Simulation summary

AsNbP2TaW in Cm; DFT-LDA; volume of the conventional unit cell: 367.8 Å³; number of atoms in the cell: 24
Cl4NaZr in P-1; HSE06+D3; volume of the conventional unit cell: 287.6 Å³; number of formula units Z: 2
Mo2O11V2 in C2; r2SCAN+U; volume of the conventional unit cell: 434.4 Å³; number of atoms in the cell: 30
In3P2As in Cm; GFN1-xTB (tight binding); volume of the conventional unit cell: 648.6 Å³; number of formula units Z: 4
Cu4HfPt in F-43m; PET-OMat-S (machine-learned potential); volume of the conventional unit cell (24 atoms): 324.8 Å³
FeLiMnO4 in Pmn21; r2SCAN+U; volume of the conventional unit cell (Z = 2): 135.4 Å³; volume per atom: 9.670 Å³
NbSeTe in P-6m2; vdW-DF2; volume of the conventional unit cell: 172.6 Å³; number of atoms in the cell: 6
Ni(OH)2 in Pmn21; r2SCAN+U+rVV10; volume of the conventional unit cell: 73.50 Å³; number of atoms in the cell: 10; volume per atom: 7.350 Å³